Computed values

crystal	space group	functional	result
Cu2 O4 Zn1	Fd-3m	DFT-r2SCAN	site moments (Cu) 1.03 μB; site moments (Zn) 0.06 μB; site moments (O) 0.45 μB
Cs3 Np3 Se8 Sn1	R-3m	r2SCAN+rVV10	site moments (Np) 3.53 μB
Cu1 Pd8 V2	C2/m	DFT-r2SCAN	site moments (V) 1.54 μB
LaEuBr4	C2/c	r2SCAN+rVV10	site moments (Eu) 6.92 μB
Al1 Hf1 Rh1 V1	F-43m	DFT-r2SCAN	site moments (Hf) 0.12 μB; site moments (V) 2.40 μB; site moments (Rh) 0.03 μB
Te2 Ti6 V1	P-62m	DFT-r2SCAN	site moments (V) 0.87 μB
Ac2 Fe1 O6 Zn1	C2/m	r2SCAN+U	site moments (Zn) -0.05 μB; site moments (Fe) 3.59 μB
Fe3 Pd1 Rh2	P4/mmm	DFT-r2SCAN	site moments (Rh) 1.03 μB; site moments (Pd) 0.39 μB